Computed values

We ran r2SCAN+rVV10 on I4/mmm In(101) on Fm-3m Fe3Si(100) and found that its ideal work of separation (W<sub>sep</sub>) is 2.56 J/m2, its shortest interatomic distance across the interface is 2.64 Å and its work function of the film minus that of the substrate is -0.288 eV.

We ran r2SCAN+rVV10 on hexagonal C(0001)/LiC(101) (remark: this method failed a lab check: work of separation) and found that its ideal work of separation (W<sub>sep</sub>) is 0.295 J/m2.

We ran r2SCAN+rVV10 on CuInSe<sub>2</sub>(110)/ZnSnAs<sub>2</sub>(110) and found that its ideal work of separation (W<sub>sep</sub>) is 1.32 J/m2, its shortest interatomic distance across the interface is 2.35 Å and its potential step due to the interface dipole is 0.0753 eV.

We ran r2SCAN+rVV10 on RuAl(110) on MgAl2O4(001) (spinel structure) (remark: this method failed a lab check: a work of adhesion's change between two substrates) and found that its separation work is 0.88 J/m2, its work of adhesion (capped at twice the metal surface energy) is 0.88 J/m2 and its contact angle (CA) is 132 deg.